DFT results

With hybrid DFT (HSE06), we obtain for C on Sb's site in RbSb2 (C2/m) (site 4i at 0.1 0 0.61) a transition level ε(+1/0) measured from the VBM of 0.13 eV, a transition level ε(+1/0) measured down from the CBM of 0.75 eV, a transition level ε(0/-1) measured from the VBM of 0.66 eV and a transition level ε(0/-1) measured down from the CBM of 0.22 eV.
With hybrid DFT (HSE06), we obtain for an aluminum dopant on a zirconium site in t-zirconium(IV) oxide (remark: further charges may be stable) a transition level ε(+1/-1) measured from the VBM of 1.56 eV and a transition level ε(+1/-1) measured down from the CBM of 4.16 eV.
Calculations on a complex of a boron dopant on a carbon site and a boron dopant on a silicon site in 4H-carborundum (No. 186) with hybrid DFT (HSE06) (remark: at or just beyond a band edge in HSE06) yield a transition level ε(+1/0) measured from the VBM of -0.03 eV and a transition level ε(+1/0) measured down from the CBM of 3.17 eV.
Calculations on a complex of a fluorine dopant on an oxygen site and a missing zirconium atom in hafnium zirconate (No. 7) (ordered alloy) with hybrid DFT (HSE06) (remark: F_O–v_Zr(+1) can rearrange into a lower defect; the host may rearrange around F_O–v_Zr(+1); the host may rearrange around F_O–v_Zr(0); F_O–v_Zr can rearrange into a lower defect) yield a transition level ε(+1/0) measured from the VBM of 1.09 eV and a transition level ε(+1/0) measured down from the CBM of 4.49 eV.
With r2SCAN with HSE06 band edges, we obtain for a fluorine dopant on a sulfur site in Ag4P2S7 (No. 15) (at (0.0, 0.37, 0.6), Wyckoff 8f) a transition level ε(+1/-1) measured from the VBM of 1.65 eV and a transition level ε(+1/-1) measured down from the CBM of 1.25 eV.
With hybrid DFT (HSE06), we obtain for a fluorine dopant on a tellurium site in Bi3SbTe6 (No. 166) (site 3a: 0 0 0) (remark: further charges may be stable) a transition level ε(+1/-1) measured from the VBM of 0.64 eV.
With hybrid DFT (HSE06), we obtain for a missing strontium atom in In2SrSe4 (No. 70) (site 8b, x/a = 0.12, y/b = 0.12, z/c = 0.62) a transition level ε(+2/0) measured from the VBM of 0.67 eV, a transition level ε(+2/0) measured down from the CBM of 1.88 eV, a transition level ε(0/-2) measured from the VBM of 0.95 eV and a transition level ε(0/-2) measured down from the CBM of 1.60 eV.
Calculations on a nitrogen dopant on a sulfur site in ZnCdHg2S4 (No. 121) with hybrid DFT (HSE06) (remark: further charges may be stable) yield a transition level ε(+3/+2) measured from the VBM of 0.30 eV, a transition level ε(+3/+2) measured down from the CBM of 1.07 eV, a transition level ε(+2/-1) measured from the VBM of 0.57 eV and a transition level ε(+2/-1) measured down from the CBM of 0.79 eV.
With hybrid DFT (HSE06), we obtain for Mg on Hf's site next to Ta on Hf's site in HfO2 (Pca21) (remark: the host may rearrange around Mg_Hf–Ta_Hf(+1)) a transition level ε(+1/-1) measured from the VBM of 1.22 eV and a transition level ε(+1/-1) measured down from the CBM of 4.87 eV.
Calculations on a fluorine dopant on an oxygen site in palmierite (lead potassium sulfate) (crystallographic site 6c, frac. coords. [0, 0, 0.33]) with r2SCAN with HSE06 band edges yield a transition level ε(+1/-1) measured from the VBM of 3.08 eV and a transition level ε(+1/-1) measured down from the CBM of 2.99 eV.
Calculations on a samarium self-interstitial in SmRbO2 (No. 166) with r2SCAN with HSE06 band edges (remark: further charges may be stable; 4f levels left out) yield a transition level ε(+3/+2) measured from the VBM of 3.93 eV, a transition level ε(+3/+2) measured down from the CBM of 1.00 eV, a transition level ε(+2/+1) measured from the VBM of 4.25 eV and a transition level ε(+2/+1) measured down from the CBM of 0.68 eV.
With hybrid DFT (HSE06), we obtain for zinc on the sulfur site in ZnMg3S4 (No. 215) (remark: further charges may be stable) a transition level ε(+4/+2) measured from the VBM of 0.67 eV, a transition level ε(+4/+2) measured down from the CBM of 3.43 eV, a transition level ε(+2/+1) measured from the VBM of 2.48 eV, a transition level ε(+2/+1) measured down from the CBM of 1.62 eV, a transition level ε(+1/0) measured from the VBM of 2.77 eV and a transition level ε(+1/0) measured down from the CBM of 1.33 eV.
With DFT (r2SCAN), we obtain for a complex of a magnesium dopant on a silicon site and the sodium interstitial in alpha-quartz silicon(IV) oxide (remark: the host may rearrange around Mg_Si–Na_i(-3); Mg_Si–Na_i(-3) may not be converged; at or just beyond a band edge in HSE06) a transition level ε(-1/-3) measured from the VBM of 7.25 eV.
With hybrid DFT (HSE06), we obtain for Er on Cu's site in Cu2Al2Te3Se (C2) (remark: further charges may be stable; 4f levels left out) a transition level ε(+2/0) measured from the VBM of 0.98 eV, a transition level ε(+2/0) measured down from the CBM of 1.06 eV, a transition level ε(0/-2) measured from the VBM of 1.91 eV and a transition level ε(0/-2) measured down from the CBM of 0.13 eV.
With hybrid DFT (HSE06), we obtain for a europium dopant on a calcium site in CaSr2O3 (No. 164) a transition level ε(+1/0) measured from the VBM of 3.36 eV and a transition level ε(+1/0) measured down from the CBM of 1.51 eV.
With DD-RSH-CAM, we obtain for a missing nitrogen atom in K3P6N11 (No. 213) (Wyckoff 12d, x = 0.12, y = 0.2, z = 0.45) (remark: further charges may be stable) a transition level ε(+1/0) measured from the VBM of 4.24 eV, a transition level ε(+1/0) measured down from the CBM of 2.71 eV, a transition level ε(0/-1) measured from the VBM of 4.60 eV, a transition level ε(0/-1) measured down from the CBM of 2.35 eV, a transition level ε(-1/-2) measured from the VBM of 5.64 eV and a transition level ε(-1/-2) measured down from the CBM of 1.30 eV.
With DFT (r2SCAN), we obtain for a complex of a phosphorus dopant on a germanium site and a missing oxygen atom in quartz-type germanium(IV) oxide (remark: P_Ge–v_O(0) is lower with its parts further apart) a transition level ε(+1/0) measured from the VBM of 3.67 eV and a transition level ε(0/-1) measured from the VBM of 4.01 eV.
Calculations on interstitial Si in Hf3SiO8 (I-42m) with r2SCAN with HSE06 band edges yield a transition level ε(-1/-2) measured from the VBM of 4.60 eV, a transition level ε(-1/-2) measured down from the CBM of 1.71 eV, a transition level ε(-2/-3) measured from the VBM of 6.08 eV and a transition level ε(-2/-3) measured down from the CBM of 0.23 eV.
Calculations on an yttrium dopant on a cadmium site in In4CdP4Se (No. 160) with hybrid DFT (HSE06) yield a transition level ε(+1/0) measured from the VBM of 1.25 eV and a transition level ε(+1/0) measured down from the CBM of 0.00 eV.
Calculations on Y on Zr's site in amorphous Zr2Al2O7 (mean over sites) with hybrid DFT (HSE06) (remark: this method failed its lab check; a learned potential made the glass; the carrier often lies away from the defect) yield a transition level ε(0/-1) measured from the VBM of 0.94 eV and a transition level ε(0/-1) measured down from the CBM of 4.34 eV.
With DD-RSH-CAM, we obtain for vanadium on the hafnium site in cubic hafnium vanadate (No. 205) a transition level ε(+1/0) measured from the VBM of 1.77 eV, a transition level ε(+1/0) measured down from the CBM of 4.31 eV, a transition level ε(0/-1) measured from the VBM of 3.20 eV and a transition level ε(0/-1) measured down from the CBM of 2.89 eV.
Calculations on a complex of a carbon dopant on a nitrogen site and a missing nitrogen atom in disilicon dinitride oxide (No. 36) with DFT (r2SCAN) (remark: C_N–v_N(0) can rearrange into a lower defect; C_N–v_N can rearrange into a lower defect) yield a transition level ε(0/-1) measured from the VBM of 3.20 eV.
Calculations on silicon on the nitrogen site in Ba5Si2N6 (No. 19) (site 4a: 0.14 0.56 0.56) with r2SCAN with HSE06 band edges (remark: further charges may be stable) yield a transition level ε(+3/+2) measured from the VBM of 0.71 eV, a transition level ε(+3/+2) measured down from the CBM of 1.76 eV, a transition level ε(+2/+1) measured from the VBM of 1.11 eV, a transition level ε(+2/+1) measured down from the CBM of 1.36 eV, a transition level ε(+1/-1) measured from the VBM of 1.52 eV and a transition level ε(+1/-1) measured down from the CBM of 0.95 eV.
Calculations on a potassium dopant on a barium site in Sn2Ba3O7 (No. 139) (Wyckoff position 4e at (0, 0, 0.19)) with hybrid DFT (HSE06) (remark: further charges may be stable) yield a transition level ε(+1/0) measured from the VBM of 0.37 eV, a transition level ε(+1/0) measured down from the CBM of 3.17 eV, a transition level ε(0/-1) measured from the VBM of 0.51 eV and a transition level ε(0/-1) measured down from the CBM of 3.03 eV.